Computed values

DFT-HSE06 run on HfxTi1−xO2 (x = 0.95) (space group P21/c), random-alloy phase finished: calculated fundamental gap including spin–orbit effects = 4.59 eV
DFT-r2SCAN run on Ni5Ir2Ga (space group Fmmm) finished: calculated fundamental gap including spin–orbit effects = 0.00 eV
DFT-HSE06 run on Mo(S1−xTex)2 (x = 0.2575) (space group R3m), random-alloy phase finished: calculated fundamental gap including spin–orbit effects = 1.47 eV, calculated direct band gap = 1.89 eV, calculated bowing parameter b of the energy gap = -0.27 eV
DFT-r2SCAN run on Sr2Pd3AuAl4 (space group P-4m2) finished: calculated fundamental gap including spin–orbit effects = 0.00 eV
DFT-r2SCAN run on tetragonal Pt2 Sc2 Zn1 (space group P4/mbm) finished: calculated fundamental gap including spin–orbit effects = 0.00 eV
DFT-r2SCAN run on tetragonal hafnium diphosphide (space group I4/mcm) finished: calculated fundamental gap including spin–orbit effects = 0.00 eV
DFT-HSE06 run on Sn(S1−xOx)2 (x = 0.064) (space group P-3m1), random-alloy phase finished: calculated fundamental gap including spin–orbit effects = 2.44 eV, calculated minimum direct band gap over the sampled k-points = 3.16 eV, calculated bowing parameter b of the energy gap = 3.38 eV
DFT-r2SCAN run on Mg2Rh3Sb (space group Cmmm) finished: calculated fundamental gap including spin–orbit effects = 0.00 eV